Computed values

compound & symmetry & functional & result \\
\hline
Sr2Bi2O2S3 & C2/m & HSE06 + spin-orbit coupling & undoped conductivity over relaxation time (best conducting, 900 K) 0.00066 ×10¹⁸ per Ω m s; undoped conductivity over relaxation time (second, 900 K) 0.00040 ×10¹⁸ per Ω m s; undoped conductivity over relaxation time (third, 900 K) 7.5e-05 ×10¹⁸ per Ω m s \\
rhombohedral Au$_2$SbSi & R$\bar{3}$m, No. 166 & r2SCAN & interband ε2 (3 eV) 9.1; interband ε2 (5 eV) 3.2 \\